HSE06 hybrid DFT predicts that Ba$_2$TiS$_4$ in Pnma has a high-frequency dielectric constant ε$_∞$ of 5.07, an index of refraction of 2.25, an optical anisotropy Δn of 0.097, a below-gap reflectance of 0.148 and an optical polarizability of 26.2 Å³ per formula unit.

r2SCAN meta-GGA gives CrNiSi$_2$ in P2$_1$ a formation energy of -0.29 eV atom⁻¹.

r2SCAN meta-GGA predicts that the (110) Er$_5$Au$_2$Bi surface in I4/mcm (outermost layer Er$_2$Bi$_2$, subsurface 2 Er and, on the other side, outermost layer 2 Er, subsurface Au) has a surface energy γ̄ (mean of top and bottom surfaces) of 1.18 J m-2 and a half the trace of the mean surface stress tensor (tensile positive) of 1.5 N/m.

r²SCAN+rVV10 predicts that C10H10ClN3O2S in Cc has a Bader volume averaged over C sites of 10.5 Å^3, a Bader volume averaged over H sites of 5.7 Å^3, a Bader volume averaged over O sites of 18.2 Å^3, a Bader volume averaged over N sites of 13.4 Å^3, a Bader volume averaged over S sites of 5.2 Å^3 and a Bader volume averaged over Cl sites of 29.4 Å^3.